Calculated properties

| Formula | Symmetry | Functional | Remark | Result |
|---|---|---|---|---|
| SrMg2InSn | I4mm | HISS+SOC | - | cell volume (10 atoms) 279.3 Å³ |
| triclinic FeCoPt₆Cu₈ | P1̄, No. 2 | r²SCAN+rVV10 | - | unit-cell volume (Z = 1) 209.0 Å³; volume per atom 13.06 Å³ |
| orthorhombic NaLiBa₅CaN₂ | Amm2, No. 38 | GGA-PBEsol | - | unit cell volume 764.9 Å³; number of formula units Z 2 |
| tetragonal silver indium telluride | P4̄m2, No. 115 | GGA-PBE | - | volume of the conventional unit cell (Z = 1) 140.5 Å³; volume per atom 35.12 Å³ |
| V2Ni3 | Cmcm | PET-OMat-S (machine-learned potential) | - | unit cell volume 233.9 Å³; number of formula units Z 4; volume per atom 11.70 Å³ |
| Ge2ZrNbO6 | P4/mmm | SevenNet-l3i5 (machine-learned potential) | - | volume of the conventional unit cell 138.5 Å³; number of formula units Z 1 |
| rhombohedral Sc₂MgAu₄In | R3̄m, No. 166 | r²SCAN | - | unit cell volume (hexagonal axes, Z = 3) 450.2 Å³ |
| hexagonal KVI₃ | P6₃/mmc, No. 194 | r²SCAN | not the ground state | unit cell volume 385.7 Å³; number of atoms in the cell 10 |
| tetragonal Ir₂PtNiAl₂ | P4mm, No. 99 | GGA-PBEsol | - | unit-cell volume (6 atoms) 79.13 Å³ |
| orthorhombic ZnSiN2 | Pna21 | BLYP | - | cell volume V 173.4 Å³; number of atoms in the cell 16; volume per atom 10.84 Å³ |
| rhombohedral PdNi | R3̄m, No. 166 | PET-OMat-S (machine-learned potential) | - | volume of the conventional unit cell (hexagonal axes) 79.53 Å³; number of formula units Z 3; volume per atom 13.26 Å³ |
| orthorhombic ordered Zr₀.₅Ti₀.₅Si | Pmmn, No. 59 | LDA | - | cell volume V (8 atoms) 127.1 Å³ |